Computed values

crystal, symmetry, system, theory, calculated minimum direct band gap [eV], experimental value
wadsleyite (Mg₂SiO₄), Imma, under biaxial strain of +1.2% in the (001) plane, M06-2X, 9.795, "unstrained Mg2SiO4 (forsterite, Pnma): optical gap 7.5 eV (single crystal, onset of absorption, possibly excitonic, band gap may be higher, optical transmission)"
BaCdAsF, P4/nmm, -0.75% [001] uniaxial strain, evGW0@PBEsol, 1.595, -